Simulation summary

[r²SCAN] trigonal C2In2NbTi3 (P3m1): ρ = 6.71 g cm⁻³, energy relative to competing phases = 0 meV per atom, crystal binding energy relative to isolated atoms = 5.80 eV atom⁻¹, density of states at the Fermi energy = 0.29 per eV per atom
[r²SCAN] rhombohedral AlCu3Ga4N4V12 (R3): ρ = 7.01 g cm⁻³, crystal binding energy relative to isolated atoms = 4.97 eV atom⁻¹, density of states at the Fermi energy = 0.44 per eV per atom
[r2SCAN+rVV10] trigonal CI2Y2 (P-3m1): ρ = 5.46 g cm⁻³, energy relative to competing phases = -7 meV per atom, crystal binding energy relative to isolated atoms = 5.07 eV atom⁻¹
[r²SCAN] Al4O5 (P-1): ρ = 3.70 g cm⁻³, energy relative to competing phases = 80 meV per atom, crystal binding energy relative to isolated atoms = 6.16 eV atom⁻¹, density of states at the Fermi energy = 0.02 per eV per atom
[GGA-PBEsol] hexagonal AgS2Ti (P63/mmc): ρ = 4.99 g cm⁻³, energy relative to competing phases = 61 meV per atom, density of states at the Fermi energy = 0.39 per eV per atom
[r2SCAN+rVV10] trigonal MgSc2Te4 (P-3m1): ρ = 5.13 g cm⁻³, crystal binding energy relative to isolated atoms = 4.18 eV atom⁻¹
[r²SCAN] tetragonal Ga8Si (I4/mmm): ρ = 5.89 g cm⁻³, energy relative to competing phases = 175 meV per atom, crystal binding energy relative to isolated atoms = 2.87 eV atom⁻¹, density of states at the Fermi energy = 0.41 per eV per atom
[r2SCAN+rVV10] a-As50Sb5Se30Sn15 (remark: a learned potential made the glass): mass density = 5.18 g cm⁻³
[r²SCAN] Mo3Au (Pm-3n): ρ = 12.69 g cm⁻³, average distance from each atom to its closest neighbor = 2.587 Å, cell length a = 5.026 Å, ⟨dNN⟩ (Mo site, 14-fold coordination) = 2.920 Å
[rev-vdW-DF2] monoclinic As2Ge3P (C2/m): ρ = 4.83 g cm⁻³, energy relative to competing phases = 4 meV per atom
[r2SCAN+rVV10] triclinic Bi6Hf9Te16 (P-1): ρ = 8.20 g cm⁻³, energy relative to competing phases = 40 meV per atom, crystal binding energy relative to isolated atoms = 4.47 eV atom⁻¹, density of states at the Fermi energy = 0.27 per eV per atom
[r2SCAN+rVV10] monoclinic As4Cu3W (P2/m): ρ = 8.56 g cm⁻³, energy relative to competing phases = 34 meV per atom, crystal binding energy relative to isolated atoms = 4.13 eV atom⁻¹, density of states at the Fermi energy = 0.33 per eV per atom
[r2SCAN+rVV10] tetragonal CdSiTe3 (P42/mnm): ρ = 5.00 g cm⁻³, energy relative to competing phases = 28 meV per atom, crystal binding energy relative to isolated atoms = 2.94 eV atom⁻¹
[r²SCAN] TiPt8 (I4/mmm): ρ = 19.59 g cm⁻³, energy relative to competing phases = -38 meV per atom, crystal binding energy relative to isolated atoms = 6.06 eV atom⁻¹, density of states at the Fermi energy = 0.97 per eV per atom
[r²SCAN] orthorhombic N4Sc2W (Fddd): ρ = 6.05 g cm⁻³, crystal binding energy relative to isolated atoms = 6.36 eV atom⁻¹
[r²SCAN] orthorhombic CaCdMg4Pd (Cmcm): ρ = 3.81 g cm⁻³, crystal binding energy relative to isolated atoms = 2.33 eV atom⁻¹, density of states at the Fermi energy = 0.42 per eV per atom
[r2SCAN+rVV10] orthorhombic As2GeHf (Pmm2): ρ = 8.66 g cm⁻³, energy relative to competing phases = 113 meV per atom, crystal binding energy relative to isolated atoms = 4.76 eV atom⁻¹, density of states at the Fermi energy = 0.16 per eV per atom
[r2SCAN+rVV10] monoclinic AuInMoS4 (P2): ρ = 5.38 g cm⁻³, energy relative to competing phases = 81 meV per atom, crystal binding energy relative to isolated atoms = 4.17 eV atom⁻¹
[r2SCAN+rVV10] a-In0.68Sn0.32O1.66 (remark: a learned potential made the glass): mass density = 6.75 g cm⁻³
[revTPSS] orthorhombic Ni4Pt2W3 (Immm): ρ = 16.66 g cm⁻³, density of states at the Fermi energy = 0.60 per eV per atom
[r²SCAN] orthorhombic Mo3N4Ti (Amm2): ρ = 8.21 g cm⁻³, crystal binding energy relative to isolated atoms = 5.94 eV atom⁻¹, density of states at the Fermi energy = 0.393 per eV per atom
[r2SCAN+rVV10] amorphous Al58Hf27Si15 oxynitride with 50% N (remark: a learned potential made the glass): mass density = 5.28 g cm⁻³
[r²SCAN] SiSn (P4122): ρ = 4.523 g cm⁻³, average distance from each atom to its closest neighbor = 2.521 Å, cell length a = 6.014 Å, unit-cell parameter c = 5.960 Å, ⟨dNN⟩ (Sn site, 4-fold coordination) = 2.681 Å
[r²SCAN] orthorhombic AsRhTi (Pnma): ρ = 8.36 g cm⁻³, energy relative to competing phases = 53 meV per atom, crystal binding energy relative to isolated atoms = 5.29 eV atom⁻¹, density of states at the Fermi energy = 0.14 per eV per atom